First-principles data

Q: What does r2SCAN with HSE06 band edges give for an antimony vacancy in cubic Au3 Sb4 Y3 [I-43d, #220] (defect formation energy minimized over growth conditions) (remark: further charges may be stable)?
A: The energy of formation for net charge +1 with the electron chemical potential at the VBM is 1.54 eV, the energy of formation for net charge 0 with the electron chemical potential at the VBM is 2.18 eV, the energy of formation for net charge -1 with the electron chemical potential at the VBM is 2.93 eV, the energy of formation for net charge -2 with the electron chemical potential at the VBM is 3.85 eV and the energy of formation for net charge -3 with the electron chemical potential at the VBM is 4.87 eV.

Q: What does r2SCAN+rVV10 with HSE06 band edges give for fluorine incorporated on the selenium sublattice in monoclinic Cd2 Mg2 Se1 Te3 [C2, #5] (defect formation energy minimized over growth conditions)?
A: The energy of formation for net charge +1 with the electron chemical potential at the VBM is -0.04 eV and the energy of formation for net charge -1 with the electron chemical potential at the VBM is 3.10 eV.

Q: What does r2SCAN with HSE06 band edges give for chromium incorporated on the magnesium sublattice in rhombohedral B6 Ba2 Mg1 O12 [R-3, #148] (defect formation energy minimized over growth conditions) (remark: further charges may be stable)?
A: The energy of formation for net charge -3 with the electron chemical potential at the VBM is 20.79 eV and the energy of formation for net charge -4 with the electron chemical potential at the VBM is 28.55 eV.

Task: estimate the r2SCAN with HSE06 band edges result for K on Ba's site in BaHI3O9 [P21/c] (in equilibrium with the phases into which the crystal would decompose).
Answer: energy of formation for net charge 0 with the electron chemical potential at the VBM 1.05 eV and energy of formation for net charge -1 with the electron chemical potential at the VBM 2.18 eV